Simulation summary

| formula | space group | theory | remark | result |
|---|---|---|---|---|
| Sc2Rh | #140 | r²SCAN | - | volume of the unit cell (12 atoms) 239.8 Å³ |
| In4AsN2Sb | #25 | LDA | - | volume of the unit cell 176.6 Å³; number of atoms in the cell 8 |
| Rb2NaSc7Al8F48 | #166 | r²SCAN | - | volume of the unit cell (hexagonal axes) 2754 Å³; number of formula units Z 3 |
| Au2CdSiS3Te | Cm | GGA-PBEsol | doubtful: it relaxed to a cell whose proportions differ from the given one's by over 8% | volume of the unit cell 363.9 Å³; number of atoms in the cell 16 |
| YNiHgSn2 | #119 | SevenNet-l3i5 (machine-learned potential) | - | volume of the unit cell (10 atoms) 231.5 Å³; volume per atom 23.15 Å³ |
| RuPtO4 | #65 | GGA-PBEsol | - | volume of the unit cell 126.7 Å³; number of atoms in the cell 12 |
| Ni2ZnB | #12 | r²SCAN | - | volume of the unit cell 157.9 Å³; number of formula units Z 4 |
| cinnabar-type mercury selenide | #154 | LDA | - | volume of the unit cell (Z = 3) 143.7 Å³ |
| CdZnSSe | #156 | PBE+D4 | - | volume of the unit cell 96.72 Å³; number of formula units Z 1 |
| Mn(O2)(OH)2·4H2O | C2/c | HSE06+D3 | - | volume of the unit cell (Z = 4) 656.6 Å³ |
| ordered Ga0.5Al0.5As0.5Sb0.5 | #25 | r²SCAN | - | volume of the unit cell 103.8 Å³; number of atoms in the cell 4; volume per atom 25.95 Å³ |
| GaHf2NbO8 | #82 | r²SCAN | - | volume of the unit cell (24 atoms) 257.0 Å³ |
| In3SnO6 | #148 | r²SCAN | - | volume of the unit cell (hexagonal axes) 810.0 Å³; number of formula units Z 6 |
| Mg2Zn2SeTe3 | P-4m2 | PBE0 | - | volume of the unit cell 236.9 Å³; number of formula units Z 1 |
| NaLiSnF6 | #149 | PET-MAD-S 1.6 (machine-learned potential) | - | volume of the unit cell 108.1 Å³; number of atoms in the cell 9; volume per atom 12.01 Å³ |
| PtAg3 | #221 | HISS | - | volume of the unit cell 67.35 Å³; number of formula units Z 1 |
| ordered Sn0.5Si0.5O2 | #47 | SG4 | - | volume of the unit cell (12 atoms) 121.5 Å³ |
| Cr3Pb | #223 | GGA-PBEsol | doubtful | volume of the unit cell (8 atoms) 110.9 Å³; volume per atom 13.86 Å³ |
| 4H-germanium | - | GGA-PBEsol | - | volume of the unit cell 182.8 Å³; number of atoms in the cell 8 |
| TiCo2Ga | Fm-3m | SevenNet-l3i5 (machine-learned potential) | - | volume of the unit cell (16 atoms) 198.5 Å³ |
| Ti2BiAs | #194 | r²SCAN | - | volume of the unit cell (Z = 2) 159.4 Å³; volume per atom 19.92 Å³ |
| WAl | #63 | HSE | - | volume of the unit cell (Z = 4) 120.7 Å³ |
| TlCuNiF6 | F-43m | r²SCAN+U | - | volume of the unit cell 484.9 Å³; number of atoms in the cell 36 |
| niobium diarsenide | #139 | PET-MAD-S 1.6 (machine-learned potential) | - | volume of the unit cell 101.4 Å³; number of formula units Z 2 |